When LuAlB$_{4}$ [No. 65] is calculated with DFT (r2SCAN), the C44 is 110 GPa, the C55 is 97.3 GPa and the C66 is 229 GPa.
We ran DFT (r2SCAN) on CaLa$_{2}$ZrO$_{6}$ [No. 146] (at 600 K) and found that its median free path of the heat carriers is 40 nm, its median velocity of the phonons responsible for heat conduction is 3.0 km/s and its median phonon lifetime (heat-carrying modes) is 11 ps.
We ran DFT (r2SCAN) on Ge$_{3}$O$_{4}$ [No. 135] and found that its one-dimensional r.m.s. amplitude of vibration of germanium atoms at 298 K is 0.084 Å and its one-dimensional r.m.s. amplitude of vibration of oxygen atoms at 298 K is 0.088 Å.
We ran DFT (r2SCAN) on In$_{2}$PBi [No. 122] and found that its enthalpy of formation is -0.19 eV per atom.
When Cm$_{5}$Re$_{2}$O$_{12}$ [No. 12] is calculated with DFT (r2SCAN), the enthalpy of formation is -2.96 eV per atom.
We ran DFT (r2SCAN) on YSc$_{2}$MgC [No. 123] (remark: metallic, and in good metals electrons carry most of the heat) and found that its bulk-to-shear modulus ratio is 1.33, its longitudinal wave velocity is 6.95 km/s, its shear sound velocity is 4.26 km/s, its mean acoustic wave velocity is 4.70 km/s, its Debye temperature θ$_{D}$ is 505 K and its minimal lattice thermal conductivity (k$_{min}$) is 1.1 W/m-K.
When SnGeTe$_{2}$ [No. 160] is calculated with r2SCAN+rVV10, the bulk modulus is 27 GPa.
When Pa$_{6}$C$_{5}$H [No. 12] is calculated with DFT (r2SCAN), the density of states at the Fermi level with spin-orbit coupling is 0.63 per eV per atom.
We ran r2SCAN with HSE06 band edges on interstitial N (N$_{\mathrm{i}}$) in Ga$_{2}$AlN$_{3}$ [No. 44] and found that its 0–0 transition energy for hole capture starting from charge state 0 is 2.37 eV and its relaxation energy for hole capture in charge state 0 is 1.55 eV.
We ran DFT (r2SCAN) on ScPd$_{8}$Sb$_{2}$ [No. 71] and found that its 5p-projected electron count per Sb site in the occupied bands is 3.3 and its centre of gravity of the occupied Sb 5p states with respect to the Fermi energy is -4.53 eV.
When Au$_{3}$IrOF$_{4}$ [No. 67] is calculated with r2SCAN+rVV10, the mass per unit volume is 10.24 g/cm^3, the ΔE vs. competing phases is 86 meV/atom, the cohesive energy per atom is 3.72 eV per atom and the density of states at the Fermi level is 0.32 per eV per atom.
We ran r2SCAN + spin-orbit coupling on holes in CaTi(PO$_{4}$)$_{2}$ [No. 12] and found that its Seebeck coefficient (1e+18 cm⁻³ doping, 900 K) is 811 μV K⁻¹, its Seebeck coefficient (1e+19 cm⁻³ doping, 900 K) is 613 μV K⁻¹, its Seebeck coefficient (1e+20 cm⁻³ doping, 900 K) is 414 μV K⁻¹ and its Seebeck coefficient (1e+21 cm⁻³ doping, 900 K) is 215 μV K⁻¹.